Q: What does hybrid DFT (HSE06) give for TlAs₃O₈ in P3̄?
A: The cell volume V is 182.2 Å³ and the number of formula units Z is 1.

Task: estimate the DFT (LDA) result for CsRbLi₄Bi₂ in Pmm2.
Answer: cell volume V 239.5 Å³ and number of formula units Z 1